DFT results

Zn₈I₂O₁₅ (P3̄1m) / a learned potential, quasi-harmonic to first order, on a structure that the potential relaxed and DFT didn't / thermal expansion along c at 300 K by a learned potential: 8.2 10⁻⁶/K